La₂Zr₂O₇(110) (Fd-3m)/Ba₂TiO₄(10-1) (P2₁/c) heterojunction by r2SCAN+rVV10 with HSE06 band edges => valence band offset ΔEv (positive if lower in the substrate) 0.22 eV, conduction band offset ΔEc (positive if lower in the substrate) 0.00 eV
Fe₂Rh₈Zn₂Sn₃Pb [I4/mmm] by DFT (PBEsol) => D_calc 11.35 g/cm3, average nearest-neighbor distance 2.687 Å, a-axis lattice constant 5.911 Å, c-axis lattice parameter 13.64 Å, mean Pb–neighbor distance (12 nearest neighbors) 2.800 Å, mean Sn–neighbor distance (12 nearest neighbors) 2.778 Å
orthorhombic perovskite calcium zirconate by r2SCAN meta-GGA => clamped-ion dielectric permittivity ε(∞) 4.27, ε0 − ε∞ 33.3, refraction index 2.07, double refraction 0.020, reflectance R (hν < Eg) 0.121, αel 8.02 Å³ per formula unit [measured: refractive index = 2.05 (orthorhombic perovskite, at 589 nm, least principal value)]
ullmannite-type BiIrS by r2SCAN meta-GGA => formation energy per atom -0.34 eV per atom
antifluorite magnesium silicide by HSE06 hybrid DFT => theoretical lowest direct bandgap 2.54 eV, D_calc 2.00 g/cm3, formation energy with respect to competing phases -68 meV/atom [measured: smallest direct gap = 2.1 eV (fluorite, Γ15 to Γ1 transition, from optical spectra), density = 1.94 g/cm³ (cubic, 298 K)]
AgCuCdGeSe₄ [I-4], nickel substituting for silver (Ni(Ag)), substitution level 1/4 by r2SCAN meta-GGA => energy of substitution 0.43 eV
Y₂Au₆In [C2/m] by r2SCAN meta-GGA => interband ε2 at 3 eV 11, interband ε2 at 5 eV 5.8
Na3Rh(NO2)6 [R-3m] by r2SCAN meta-GGA => formation energy relative to the convex hull 65 meV/atom, cohesive energy (E_coh) 4.01 eV per atom, D_calc 2.77 g/cm3
CsGdS₂ [P6₃/mmc] by MS-B86bl => largest single-site spin moment (m_max) 6.826 μB
Fe2PtAl [F-43m] by r2SCAN meta-GGA => formation energy per atom -0.48 eV per atom
Ce₄PAt₅ [C2/m] by r2SCAN+rVV10 => net magnetic moment μ 0.00 μ_B/atom
SrAuZn2Al [I4mm] by r2SCAN meta-GGA => bulk modulus B0 66 GPa
BaAg2SnSeS3 [P1] by HSE06 with spin–orbit coupling => intrinsic σ/τ at 600 K 2.1e-05 ×10¹⁸ per Ω m s, intrinsic σ/τ at 900 K 0.0019 ×10¹⁸ per Ω m s
La₃Ir/amorphous ZrO₂ by r2SCAN meta-GGA (remark: a learned potential made the glass) => electrode work function (WF) after interface cleavage 2.70 eV
orthorhombic CuS [Cmcm] by PBEsol with the coupling to phonons => electronic specific heat coefficient γ 1.74 mJ/(mol K²)
IrCu [I4₁/amd], at the lattice parameters of IrRh by HSE03 => theoretical bandgap 0.00 eV
Ca₂Nb₂O₇ (calcium pyroniobate) [P-1] by r2SCAN meta-GGA (remark: without LO-TO splitting) => highest phonon wavenumber at q = 0 (without LO–TO splitting) 867 cm^-1
Sr₂Zn₄GaAl₃ [P-4m2] by r2SCAN meta-GGA => Al 3p PDOS per atom integrated over occupied states 3.1, barycentre of the filled part of the Al 3p band referenced to the Fermi energy -2.30 eV
(Fe₀.₇₅Cr₀.₂₅)₂O₃ [R-3c], randomly mixed alloy by HSE06 hybrid DFT => theoretical bandgap 3.08 eV
NbSi4C5 [P3m1] by HSE06 hybrid DFT => formation energy per atom -0.10 eV per atom
Tm₂S₃ (thulium(III) sulfide) [Pnma] by r2SCAN meta-GGA (remark: 4f levels left out) => formation energy relative to the convex hull 29 meV/atom, D_calc 7.00 g/cm3 [measured: density = 6.83 g/cm³ (III, Sb2S3 type, single crystal, directly measured density)]
Zr₄Se₃S₅ [R3m] by r2SCAN+rVV10 => volume 24.4 Å³ per atom
AgPuO3 [Pnma] by r2SCAN shifted to the HSE06 gap => n(0) 2.62, clamped-ion dielectric permittivity ε(∞) 6.88, n at 589 nm 3.29, long-wavelength birefringence 0.021, birefringence value (Δn) at λ = 589 nm 0.110, energy at which direct absorption first reaches 1 per micrometre 2.00 eV
MnFeS₂ [P-4m2], (001)-plane biaxial strain: -1% by DFT-LDA (remark: not the ground state; doubtful) => volume 15.2 Å³ per atom
Lu₂Te₄O₁₁ [C2/c] by r2SCAN meta-GGA => C11 168 GPa, C12 37.1 GPa, C13 47.9 GPa, C22 141 GPa, C23 46.2 GPa, C33 82.6 GPa
Ca₄Ta₂O₉ [P-3c1] by HSE06 hybrid DFT => volume 13.5 Å³ per atom
IrInGe [P4/nmm] by r2SCAN meta-GGA => G 24.6 GPa, Young's modulus of elasticity 69.7 GPa, Poisson's ratio σ 0.41, D_calc 11 g/cm3, inverse volume compressibility 136 GPa, AU 0.10
MgPd3Sn2 [C2/m] by r2SCAN meta-GGA => Pd 4d PDOS at EF (states/eV/Pd atom) 0.16, Sn 5s PDOS at EF (states/eV/Sn atom) 0.060, Sn 5p PDOS at EF (states/eV/Sn atom) 0.40
HfSnS₃ [Pnma], tin antisite on the hafnium site (Sn(Hf)), defect formation energy minimized over growth conditions by r2SCAN+rVV10 with HSE06 band edges => defect formation energy with EF halfway between the VBM and CBM 0.33 eV
Ni₆Cu₅As [Immm] by r2SCAN meta-GGA => nearest-neighbour Ni–As distance 2.37 Å, nearest-neighbour Ni–Cu distance 2.38 Å
Sr₂PdCu [R3m] by WC (remark: without LO-TO splitting) => highest phonon wavenumber at q = 0 (without LO–TO splitting) 217 cm^-1
YGaH₆ [Fm-3m] by HSE06 hybrid DFT => volume 14.2 Å³ per atom